Within DFT (r2SCAN), ZnBe2S3(100) in Fdd2, No. 43 is found to have a surface energy of 0.6 J/m².
A neutral Mg-on-La antisite defect (Mg_{La}) in MgLaPd in P-62m, No. 189 (27-atom simulation cell) was studied in TM, where its density of states within about 0.4 eV of the Fermi level equals 0.730 states/eV per atom.
Within DFT (r2SCAN), La2Pd3PtGa4 in P-4m2, No. 115 is found to have a permittivity at 633 nm (ε1) of -6.7 and a permittivity at 633 nm (ε2) of 14.
Within DFT (r2SCAN), Ti3Sn in Pmmn, No. 59 is found to have a states at the Fermi level of 0.55 per eV per atom.
Within B3LYP, antifluorite Na2Te (at the r2SCAN+rVV10 geometry) is found to have a calculated band gap of 3.4 eV.
As measured, Ti2(SO4)3 (R-3) has a density of 2.8 g/cm³. Within r²SCAN+U, Ti2(SO4)3 in P-1, No. 2 is found to have an energy above hull of 9 meV/atom and a density of 2.74 g/cm³.
RuIn3 in P4_2/mnm, No. 136 was studied in DFT (r2SCAN), where its energy above hull equals 0.0 meV/atom, its cohesive energy equals 3.62 eV/atom and its density equals 8.22 g/cm³.
A vacant Ti site (Va_{Ti}) in Ba4PtTi2O10 in Cmce, No. 64 was studied in r²SCAN with HSE06 band edges, where its zero phonon line (electron capture at charge -3) equals 1.97 eV, its relaxation energy (electron capture at charge -3) equals 0.68 eV, its mean phonon energy (electron capture at charge -3) equals 66 meV and its lower bound on the Huang Rhys factor (electron capture at charge -3) equals 10.2.